{"compound": "BSb", "system": "ultrathin sheet, parallel-stacked bilayer, Sb on top of B", "method": "DFT-LDA", "binding energy of the two layers [J/m²]": 0.433}
{"compound": "GaSe", "system": "ultrathin sheet, parallel-stacked bilayer, Se on top of Ga", "method": "DFT-LDA", "binding energy of the two layers [J/m²]": 0.145}